DFT results

r2SCAN+rVV10 gives CsTbTe₂ [No. 194] a m_e* in the ab plane of 0.43 m₀ and an electron effective mass along the c axis of 0.58 m₀.